DFT results

[r²SCAN] YNiAu (C2/m): partial DOS of Y 4d states at E_F per eV and Y atom = 0.78, partial DOS of Ni 3d states at E_F per eV and Ni atom = 0.68, partial DOS of Au 5d states at E_F per eV and Au atom = 0.069